The (1 1 0) face of chalcopyrite zinc silicon diarsenide (space group I-42d) (slab: large) was studied in the study of adsorption in HSE06 (starting from r2SCAN's structures), where its energy of hydrogen adsorption with the Heyd–Scuseria–Ernzerhof (HSE06) functional equals -0.11 eV.

The (0 0 1) face of tetragonal barium niobium oxide (Ba2Nb5O9) (space group P4/mmm) was studied in the study of adsorption in HSE06 (starting from r2SCAN's structures), where its energy of hydrogen adsorption with the Heyd–Scuseria–Ernzerhof (HSE06) functional equals 0.008 eV.